[HSE] ordered Hf0.5Zr0.5O2 (space group Pc), substitutional Ta on the Hf site paired with substitutional Y on the Zr site, ordered alloy structure (remark: some electrons of Ta_Hf–Y_Zr(-5) may be the host's own; Ta_Hf–Y_Zr(-5) may not be converged; shallow levels aren't counted): q_min (most negative stable charge) = -5 e
[HSE] bixbyite Sc2O3, substitutional Al on the Sc site paired with substitutional Mg on the Sc site (remark: shallow levels aren't counted): q_min (most negative stable charge) = -1 e
[HSE] low quartz (SiO2), substitutional N on the O site paired with an interstitial Li atom (remark: the host may rearrange around N_O–Li_i(-2); some electrons of N_O–Li_i(-2) may be the host's own; shallow levels aren't counted): q_min (most negative stable charge) = -2 e
[HSE] sphalerite (ZnS), substitutional Cl on the S site paired with a Zn vacancy defect (remark: shallow levels aren't counted): q_min (most negative stable charge) = -1 e
[HSE] Si2N2O (space group Cmc21), O on N's site next to a vacancy of Si (remark: O_N–v_Si(-3) may not be converged; O_N–v_Si can rearrange into a lower defect; shallow levels aren't counted): q_min (most negative stable charge) = -3 e
[HSE] cubic Y2O3 (space group Ia-3), Al on Y's site next to Si on Y's site (remark: some electrons of Al_Y–Si_Y(-2) may be the host's own; shallow levels aren't counted): q_min (most negative stable charge) = -2 e
[HSE] h-BN (space group P63/mmc), N on B's site next to N on B's site (remark: the host may rearrange around N_B–N_B(-1); shallow levels aren't counted): q_min (most negative stable charge) = -1 e
[HSE] HfO2 (space group Pca21), Sc on Hf's site next to Sr on Hf's site (remark: shallow levels aren't counted): q_min (most negative stable charge) = -3 e